Computed values

Within r²SCAN, Ir (iridium) (pressure: 2.5 GPa) is found to have an electrical resistivity at 300 K of 4.5 μΩ·cm. As measured, Ir (Fm-3m) at ambient pressure has a resistivity of 5.3 μΩ cm (293 K).
Within WC, hexagonal TiWAlC (space group P6̄m2) is found to have an average DOS within approximately ±0.2 eV of the Fermi level of 0.548 states/eV per atom.
Within HSE06+D3, orthorhombic Zr₂Sn₂Se₅S (space group Pmn2₁) is found to have a calculated minimum direct energy gap of 1.08 eV, a ρ of 5.64 g/cm3 and an energy above the convex hull of competing phases of 27 meV/atom.
Be3P2 (space group P-3m1) was studied in r²SCAN, where its average volume per atom equals 12.2 A^3/atom.
Within GGA-PBEsol, monoclinic NaLaS₂ (sodium lanthanum sulfide) (space group P2/m) is found to have a ρ of 3.80 g/cm3.
Within SevenNet-0 (machine-learned potential), tetragonal HfZrCN (space group P4/mmm) is found to have a minimum optical phonon frequency ω_min at the Γ point (imaginary modes negative) of 130.8 1/cm.
Within HSE06@PBE, rhombohedral MgS₂ (space group R3̄m) is found to have a calculated smallest direct gap of 2.183 eV.
Within r2SCAN+U, orthorhombic CsFe₂F₇ (space group Immm) is found to have a maximum magnetic moment on an individual atom of 4.03 Bohr magnetons, a net magnetization of 0.00 T and an energy of the lowest non-ferromagnetic order relative to the ferromagnetic state of -127 meV per magnetic atom.
Within r²SCAN, Hf3WPt4In2 (space group Cmmm) is found to have a ρ of 15.55 g/cm3, an energy above the convex hull of competing phases of 152 meV/atom, an E_coh of 6.22 eV atom⁻¹ and a DOS(E_F) of 0.39 per eV per atom.
tetragonal BaTc₂As₂ (space group I4/mmm) was studied in r2SCAN+rVV10, where its ρ equals 7.41 g/cm3, its energy above the convex hull of competing phases equals 79 meV/atom, its E_coh equals 4.96 eV atom⁻¹ and its DOS(E_F) equals 0.53 per eV per atom.
rhombohedral ScZn₃P₃ (space group R3m) was studied in r²SCAN, where its net magnetic moment μ equals 0.00 μB per atom.
Within r2SCAN+U, monoclinic RbBiFe₂O₅ (space group P2/c) is found to have a maximum magnetic moment on an individual atom of 3.68 Bohr magnetons, a net magnetization of 0.00 T and an energy of the lowest non-ferromagnetic order relative to the ferromagnetic state of -269.9 meV per magnetic atom.
Within r²SCAN, hexagonal KBC₇ (space group P6̄m2) is found to have a pressure derivative of the highest zone-centre vibrational frequency of 7.89 cm⁻¹ per GPa, a Grüneisen parameter γ of the highest Γ-point mode of 0.27, a pressure-induced shift rate of the highest-frequency Raman peak of 7.89 cm⁻¹ per GPa, a minimum Grüneisen parameter of zone-center modes above 50 cm⁻¹ of -0.06, a hydrostatic bulk modulus of 52 GPa and a highest zone-centre vibrational wavenumber excluding the longitudinal-optical (LO) shift of 1516 1/cm.
tetragonal BaAg₂S₂ (space group I4/mmm) was studied in HSE, where its calculated minimum direct energy gap equals 1.93 eV and its ρ equals 6.07 g/cm3.
Within RPBE against the same mixture, SrPd2Ga2 (space group I4/mmm) (compare: mixture) is found to have a ΔE_RPBE vs. competing-phase mixture of 17 meV/atom.
Within r²SCAN, orthorhombic NaBaOs₄P₄ (space group Cmmm) is found to have a ρ of 8.91 g/cm3, an energy above the convex hull of competing phases of 36 meV/atom, an E_coh of 5.51 eV atom⁻¹ and a DOS(E_F) of 0.39 per eV per atom.